Formula; Symmetry; Case; Functional; Remark; Result
ordered In₀.₅Al₀.₅F₃; R3̄; -; r2SCAN; -; "heat capacity Cv at 50 K 12.8 J/(mol K); heat capacity Cv at 100 K 34.8 J/(mol K); heat capacity Cv at 200 K 64.4 J/(mol K); heat capacity Cv at 298 K 79.2 J/(mol K); heat capacity Cv at 600 K 93.6 J/(mol K); heat capacity Cv at 1000 K 97.6 J/(mol K)"
Hf2 S6 V1; R3̄; 2D sheet, 1 layer; PBEsol+DMFT; -; electronic heat capacity coefficient 71.721 mJ/(mol K²)
Hf4 Mo1 Si4 W1; P4/m; -; PBEsol+DMFT; -; electronic heat capacity coefficient 6.49 mJ/(mol K²)
C1 Re2; P6₃/mmc; -; r2SCAN; -; "energy above the hull (EAH) 0.0 meV/atom; cohesion energy 7.65 eV/atom; total DOS at the Fermi energy 0.24 per eV per atom; Sommerfeld constant without mass enhancement 1.68 mJ/(mol K²); calculated density 18.48 g/cc; formation enthalpy with spin-orbit coupling -0.052 eV/atom"
Ni1 Sb2 Tb1; P4/nmm; -; r2SCAN; 4f levels left out; "energy above the hull (EAH) 58 meV/atom; total DOS at the Fermi energy 0.55 per eV per atom; Sommerfeld constant without mass enhancement 5.20 mJ/(mol K²); calculated density 8.60 g/cc; formation enthalpy with spin-orbit coupling -0.769 eV/atom"
As1 In1 Se1; Pnma; -; r2SCAN+rVV10; -; "phonon entropy at 50 K 20.4 J/(mol K); phonon entropy at 100 K 49.5 J/(mol K); phonon entropy at 200 K 92.4 J/(mol K); phonon entropy at 298 K 120.3 J/(mol K); phonon entropy at 600 K 171.3 J/(mol K); phonon entropy at 1000 K 209.4 J/(mol K)"
orthorhombic NdCoO3; Pnma; -; r2SCAN+U; -; "heat capacity Cv at 50 K 12.5 J/(mol K); heat capacity Cv at 100 K 36.0 J/(mol K); heat capacity Cv at 200 K 75.0 J/(mol K); heat capacity Cv at 298 K 95.5 J/(mol K); heat capacity Cv at 600 K 116.0 J/(mol K); heat capacity Cv at 1000 K 121.5 J/(mol K)"
Pt1 Sn1 Zn1; Pnma; -; r2SCAN; -; "energy above the hull (EAH) 27 meV/atom; cohesion energy 3.94 eV/atom; total DOS at the Fermi energy 0.37 per eV per atom; Sommerfeld constant without mass enhancement 2.61 mJ/(mol K²); calculated density 10.66 g/cc; formation enthalpy with spin-orbit coupling -0.457 eV/atom"
ordered RuAl₀.₂₅Ga₀.₇₅; Im3̄m; -; r2SCAN; -; "orientation-averaged linear thermal expansion coefficient αL(300 K) 9.427 10⁻⁶/K; heat-capacity-weighted average of the mode Grüneisen parameters at 300 K 2.201; heat capacity at constant pressure (300 K) 48.28 J/(mol K); standard entropy at 298.15 K 60.74 J/(mol K)"
As1 Li1 Ni1 O4; P4₁22; -; harmonic phonons (r2SCAN+U, with PBEsol+U's Born charges); -; "ratio of upper to lower edge of the lowest phonon band gap (r2SCAN+U, 1 if no gap) 1.32; r2SCAN+U ZPE 75.6 meV/atom; phonon entropy at 298 K calculated with r²SCAN+U 110.6 J/(mol K); phonon heat capacity at 298 K in the harmonic approximation (r2SCAN+U) 126.0 J/(mol K)"
Ag4 Ba3 In4; Immm; -; r2SCAN; -; "energy above the hull (EAH) 67 meV/atom; cohesion energy 2.85 eV/atom; total DOS at the Fermi energy 0.71 per eV per atom; Sommerfeld constant without mass enhancement 18.5 mJ/(mol K²); calculated density 6.56 g/cc"
Ba2 F8 Nb1; Pnma; -; harmonic phonons (r2SCAN, with PBEsol+U's Born charges); -; "ω_upper/ω_lower of the lowest phonon gap (r2SCAN, 1 if none) 1.04; zero-point energy (r2SCAN) 47.0 meV/atom; DFT (r2SCAN) vibrational entropy at T = 298 K 288 J/(mol K); CV(298 K) from r2SCAN harmonic phonons 238 J/(mol K)"
Cu2 Ta1 Zn3; P4/mmm; -; r2SCAN; -; "energy above the hull (EAH) 39 meV/atom; cohesion energy 3.44 eV/atom; total DOS at the Fermi energy 0.33 per eV per atom; Sommerfeld constant without mass enhancement 4.62 mJ/(mol K²); calculated density 10.32 g/cc; formation enthalpy with spin-orbit coupling -0.084 eV/atom"
Hf3 Pt5; P4/mmm; -; r2SCAN; -; "energy above the hull (EAH) 19 meV/atom; cohesion energy 7.11 eV/atom; total DOS at the Fermi energy 0.38 per eV per atom; Sommerfeld constant without mass enhancement 7.12 mJ/(mol K²); calculated density 17.99 g/cc; formation enthalpy with spin-orbit coupling -1.144 eV/atom"
Al1 La4 Mg3; R3̄m; -; r2SCAN; -; "energy above the hull (EAH) 17 meV/atom; cohesion energy 3.25 eV/atom; total DOS at the Fermi energy 1.09 per eV per atom; Sommerfeld constant without mass enhancement 20.56 mJ/(mol K²); calculated density 4.48 g/cc"
V2MnIr2CuAl2; P-4m2; -; r2SCAN; -; "energy above the hull (EAH) 88 meV/atom; cohesion energy 5.27 eV/atom; total DOS at the Fermi energy 0.42 per eV per atom; Sommerfeld constant without mass enhancement 7.92 mJ/(mol K²); calculated density 10.21 g/cc; formation enthalpy with spin-orbit coupling -0.533 eV/atom"